DFT results

Mg2As2O7·2H2O in P21/c / r2SCAN / calculated VBM–CBM gap: 4.57 eV
Ni₅Pt₂Zn₂ in P1̄ / r2SCAN / unscreened plasma frequency: 4.53 eV / root mean square (RMS) electron velocity on the Fermi surface: 3.53 ×10⁵ m/s / ρ0λ product: 11.6 ×10⁻¹⁶ Ω m² / ħω_p,min: 4.14 eV / maximum plasma frequency: 5.01 eV / resistivity × MFP along the best axis: 10.0 ×10⁻¹⁶ Ω m²
Ti₂AlC(112̄0) surface in R3m, 4.5 Å film / LDA / E_vac − EF: 3.70 eV
Fe₁₃Co₃ in P4/mmm, neutral Fe antisite on the Co site (FeCo) (site 3 of 3), 32-atom cell / PBEsol+DMFT / largest persistent d-electron local moment in the paramagnet: 2.104 μB / largest instantaneous d-shell magnetic moment: 2.509 μB
Sr3LaNb3O12 in R3 / r2SCAN / square of the largest thickness-shear coupling factor k: 2.7 % / highest transverse thin-film piezoelectric coefficient e31,f: 1.11 C/m² / maximum piezoelectric energy-harvesting figure of merit (FOM): 2.2 GPa
ordered In₀.₇₅Ga₀.₂₅Te in P3m1 / PET-OMat-S+D3(BJ) (machine-learned potential) / bulk modulus B0: 25 GPa
LiSi₂N₃ in Cmc2₁, at 600 K / r2SCAN / frequency below which phonons contribute 50% of κL in 100 nm grains: 188 cm⁻¹ / frequency below which phonons contribute 90% of κL in 100 nm grains: 462 cm⁻¹
SrHf(AsO₄)₂ in P3̄ / r2SCAN / shear modulus: 29.8 GPa / Young modulus: 70.9 GPa / Poisson's ratio (μ): 0.19 / theoretical density: 5.01 g cm⁻³ / K: 31.5 GPa / universal anisotropy index A^U: 2.9